1. barium gallate (BaGa<sub>2</sub>O<sub>4</sub>) in #9: DFT (r2SCAN) vibrational entropy (50 K) 17.5 J/(mol K), vibrational entropy (100 K) 50.4 J/(mol K), vibrational entropy (200 K) 111.3 J/(mol K), vibrational entropy (298 K) 160.3 J/(mol K), vibrational entropy (600 K) 266.0 J/(mol K), vibrational entropy (1000 K) 351.4 J/(mol K)
2. VW<sub>3</sub>Se<sub>8</sub> in #187, +1.6% biaxial strain parallel to (10-10): PBEsol+DMFT electronic heat capacity coefficient γ 15.47 mJ/(mol K²)
3. InZnAgTi in #99: PBEsol+DMFT electronic heat capacity coefficient γ 8.132 mJ/(mol K²)
4. Sr₂ZnBiN in P4/mmm: DFT (r2SCAN) energy above hull 120 meV/atom, cohesive energy 3.14 eV/atom, states at Fermi level 0.16 per eV per atom, unenhanced Sommerfeld coefficient 1.85 mJ/(mol K²), density 6.36 g/cm³, formation energy with spin-orbit coupling -0.713 eV/atom
5. ScAuBa<sub>2</sub>O<sub>4</sub> in #123: r2SCAN, harmonic, at constant volume harmonic heat capacity at 298 K by r2SCAN 170.4 J/(mol K)
6. AlAuBa in #129: DFT (r2SCAN) energy above hull 84 meV/atom, cohesive energy 3.63 eV/atom, states at Fermi level 0.56 per eV per atom, unenhanced Sommerfeld coefficient 3.96 mJ/(mol K²), density 7.13 g/cm³, formation energy with spin-orbit coupling -0.644 eV/atom
7. amorphous Zr94Sc6 oxide: r2SCAN+rVV10 (remark: a learned potential made the glass) vibrational entropy at 300 K 2.24 k_B per atom, zero-point energy 68.3 meV/atom
8. AlHf<sub>4</sub>C<sub>2</sub>Te in #187: DFT (r2SCAN) energy above hull 65 meV/atom, cohesive energy 6.63 eV/atom, states at Fermi level 0.16 per eV per atom, unenhanced Sommerfeld coefficient 3.04 mJ/(mol K²), density 10.86 g/cm³, formation energy with spin-orbit coupling -0.814 eV/atom